DFT results

MACE-MPA-0 (machine-learned potential) predicts that matlockite PbFCl has a unit cell volume (Z = 2) of 127.8 Å³.
DFT-r2SCAN gives monoclinic LuTaO4 (lutetium tantalate) (space group C2/m, no. 12) a unit cell volume (Z = 4) of 353.5 Å³.
DFT (LDA) predicts that CdZn2STe2 (space group I-4m2) has a unit cell volume (Z = 2) of 312.6 Å³ and a volume per atom of 26.05 Å³.
rigid-ion Morse (force field) gives orthorhombic Zr2MgO5 (space group Cmcm, no. 63) a unit cell volume of 442.0 Å³, a number of formula units Z of 4 and a volume per atom of 13.81 Å³.
r²SCAN+rVV10 predicts that orthorhombic TiPb3O6 (space group Cmc21, no. 36) has a unit cell volume (40 atoms) of 608.4 Å³.
DFT-PBEsol predicts that monoclinic Au3Ag2MgSc (space group C2, no. 5) has a unit cell volume of 251.8 Å³ and a number of atoms in the cell of 14.
r²SCAN+rVV10 gives Pd (palladium) a unit cell volume (4 atoms) of 58.88 Å³.
SOGGA11 gives tetragonal Al2Mo3 (space group P4/mbm, no. 127) a unit cell volume of 153.0 Å³ and a number of atoms in the cell of 10.
DFT-r2SCAN predicts that monoclinic CoLi5O4 (space group C2, no. 5) has a unit cell volume of 370.4 Å³ and a number of formula units Z of 4.
r²SCAN+rVV10 predicts that hexagonal InPt2Sb (space group P-6m2, no. 187) has a unit cell volume (Z = 1) of 80.56 Å³.
DFT-PBEsol predicts that triclinic Hg2Zn3MgS6 (space group P1, no. 1) has a unit cell volume (12 atoms) of 259.1 Å³ and a volume per atom of 21.59 Å³.
DFT-r2SCAN predicts that rhombohedral Sc3N2 (space group R-3m, no. 166) has a unit cell volume (hexagonal axes) of 213.8 Å³, a number of atoms in the cell of 15 and a volume per atom of 14.25 Å³.